{"formula": "monoclinic As3PSi2Zn2", "sg": "C2", "xc": "hybrid DFT (HSE06)", "theoretical least direct gap [eV]": 1.78, "theoretical band gap with spin-orbit coupling [eV]": 1.73}
{"formula": "orthorhombic Au2BaSe4Si", "sg": "I222", "xc": "hybrid DFT (HSE06)", "theoretical least direct gap [eV]": 1.93, "theoretical band gap with spin-orbit coupling [eV]": 1.60, "density [g/cm³]": 6.45, "energy above competing phases [meV/atom]": -8}